Simulation summary

| crystal | space group | functional | result |
|---|---|---|---|
| Ca<sub>2</sub>Au<sub>6</sub>In<sub>3</sub> | Cmmm | DFT-r2SCAN | ΔE<sub>hull</sub> 109 meV/atom; cohesive energy of the solid 3.38 eV per atom; total density of states (TDOS) at E<sub>F</sub> 0.37 per eV per atom; band value of the electronic specific heat coefficient 9.6 mJ/(mol K²); crystallographic density D<sub>x</sub> 10.72 g/cm3; ΔH<sub>f</sub> (incl. SOC) -0.472 eV per atom |
| L21 TiCu<sub>2</sub>In | - | DFT-PBEsol | lowest ω<sub>opt</sub>(Γ) (< 0 if imaginary) 137.5 1/cm; mean coefficient of linear thermal expansion at T = 300 K 13.13 10⁻⁶/K; overall Grueneisen parameter (T = 300 K) 1.959; molar heat capacity at constant pressure and 300 K 98.32 J/(mol K); entropy at 298.15 K 142.08 J/(mol K) |
| Sr<sub>4</sub>LaO(BO<sub>3</sub>)<sub>3</sub> | Cm | DFT-r2SCAN | C<sub>V</sub> at 50 K 72 J/(mol K); C<sub>V</sub> at 100 K 167 J/(mol K); C<sub>V</sub> at 200 K 266 J/(mol K); C<sub>V</sub> at 298 K 320 J/(mol K); C<sub>V</sub> at 600 K 396 J/(mol K); C<sub>V</sub> at 1000 K 427 J/(mol K) |
| La<sub>2</sub>Mn<sub>2</sub>C<sub>2</sub>N | C2/m | DFT-r2SCAN | ΔE<sub>hull</sub> 117 meV/atom; cohesive energy of the solid 5.40 eV per atom; total density of states (TDOS) at E<sub>F</sub> 0.39 per eV per atom; band value of the electronic specific heat coefficient 6.37 mJ/(mol K²); crystallographic density D<sub>x</sub> 6.97 g/cm3 |
| Mg<sub>7</sub>Ag | Fm-3m | DFT-r2SCAN | ΔE<sub>hull</sub> 62 meV/atom; cohesive energy of the solid 1.86 eV per atom; total density of states (TDOS) at E<sub>F</sub> 0.46 per eV per atom; band value of the electronic specific heat coefficient 8.72 mJ/(mol K²); crystallographic density D<sub>x</sub> 2.71 g/cm3 |
| BaAl11 | I41/amd | DFT-r2SCAN | ΔE<sub>hull</sub> 47 meV/atom; cohesive energy of the solid 3.53 eV per atom; total density of states (TDOS) at E<sub>F</sub> 0.44 per eV per atom; band value of the electronic specific heat coefficient 12.4 mJ/(mol K²); crystallographic density D<sub>x</sub> 3.18 g/cm3 |
| ScNbP2 | R3m | PBEsol+DMFT | Sommerfeld constant 0.424 mJ/(mol K²) |
| Rb2CdUTe4 | P2/m | r²SCAN+rVV10 | ΔE<sub>hull</sub> 48 meV/atom; cohesive energy of the solid 3.37 eV per atom; total density of states (TDOS) at E<sub>F</sub> 0.28 per eV per atom; band value of the electronic specific heat coefficient 5.28 mJ/(mol K²); crystallographic density D<sub>x</sub> 5.83 g/cm3; ΔH<sub>f</sub> (incl. SOC) -0.995 eV per atom |